crystal  symmetry  method  remark  result
Sn3Si5  No. 215  GGA-PBEsol  -  unit-cell volume 200.1 Å³; number of formula units Z 1
K3YTe2O9  No. 194  r2SCAN meta-GGA  -  unit-cell volume (30 atoms) 446.1 Å³; volume per atom 14.87 Å³
2H-germanium  -  Tersoff (force field)  -  unit-cell volume 90.51 Å³; number of atoms in the cell 4
Cu2AlGaO4  P2/m  r2SCAN meta-GGA  -  unit-cell volume (8 atoms) 83.18 Å³; volume per atom 10.40 Å³
Th4Pt4CdBi  No. 83  r2SCAN meta-GGA  -  unit-cell volume (10 atoms) 244.1 Å³
famatinite-type Cu3AsSe4  -  PET-MAD-S 1.6 (machine-learned potential)  -  unit-cell volume 342.3 Å³; number of atoms in the cell 16
C8H4P2  P21/c  r2SCAN+D3(BJ)  doubtful: it relaxed to a cell whose proportions differ from the given one's by over 8%  unit-cell volume (28 atoms) 396.0 Å³; volume per atom 14.14 Å³
SiO2 (silicon(IV) oxide)  No. 139  rigid-ion Morse (force field)  -  unit-cell volume (Z = 8) 423.6 Å³
wurtzite zinc monoxide  No. 186  rigid-ion Morse (force field)  -  unit-cell volume (Z = 2) 46.52 Å³
Cs2La2ZnCdS6  No. 38  r2SCAN meta-GGA  -  unit-cell volume 740.2 Å³; number of formula units Z 2
MgPd3HgIn  P3m1  r2SCAN meta-GGA  -  unit-cell volume (6 atoms) 101.3 Å³
Cu2CdHfS2Se2  Fmm2  HISS  -  unit-cell volume (Z = 4) 735.2 Å³
HfZr2P  Cmcm  r2SCAN meta-GGA  -  unit-cell volume (16 atoms) 315.7 Å³
Li4SrPb3N4  No. 121  vdW-DF-C09  -  unit-cell volume 419.0 Å³; number of formula units Z 2; volume per atom 17.46 Å³
ScAu5  P-62m  r2SCAN meta-GGA  -  unit-cell volume (6 atoms) 107.3 Å³
Bi31MoAs16S31Cl  No. 6  r2SCAN+rVV10  -  unit-cell volume 2049 Å³; number of formula units Z 1
PrTaO4 (praseodymium orthotantalate)  No. 14  r2SCAN meta-GGA  -  unit-cell volume (24 atoms) 322.8 Å³; volume per atom 13.45 Å³
C15 ScCo2  -  r2SCAN+D3  -  unit-cell volume 322.1 Å³; number of atoms in the cell 24
LuTaO4 (lutetium orthotantalate)  No. 65  GGA-PBEsol  -  unit-cell volume 153.1 Å³; number of atoms in the cell 12
InSbS2  No. 7  r2SCAN meta-GGA  -  unit-cell volume (Z = 2) 223.5 Å³; volume per atom 27.94 Å³
InAlSn4C2  No. 187  SevenNet-0 (machine-learned potential)  -  unit-cell volume (8 atoms) 170.9 Å³; volume per atom 21.36 Å³
W3Mo6MnCr2  No. 44  r2SCAN+rVV10  -  unit-cell volume 348.2 Å³; number of formula units Z 2
HfO2  P21/m  r2SCAN meta-GGA  -  unit-cell volume (Z = 2) 69.48 Å³
Na2CdO2  I4/mmm  r2SCAN meta-GGA  -  unit-cell volume (Z = 2) 152.2 Å³
CaIrO3-type Al2O3  Cmcm  r2SCAN meta-GGA  -  unit-cell volume 163.4 Å³; number of atoms in the cell 20
Ba2Ca2SiGeSe8  No. 6  MACE-MPA-0 (machine-learned potential)  -  unit-cell volume 413.4 Å³; number of formula units Z 1
C4H14GaN  No. 62  r2SCAN+rVV10  -  unit-cell volume 717.6 Å³; number of atoms in the cell 80; volume per atom 8.970 Å³
Sc3SeTeS  No. 15  GGA-PBEsol  -  unit-cell volume 488.2 Å³; number of formula units Z 4; volume per atom 20.34 Å³
AuAgSb4  No. 10  r2SCAN meta-GGA  -  unit-cell volume (6 atoms) 151.3 Å³
K2AgSb  No. 63  PBE+U  -  unit-cell volume 565.0 Å³; number of formula units Z 4
AlInGa2As3Sb  No. 38  r2SCAN meta-GGA  -  unit-cell volume 411.8 Å³; number of formula units Z 2
Nb2Ir2SiGe  No. 187  r2SCAN meta-GGA  -  unit-cell volume (6 atoms) 90.69 Å³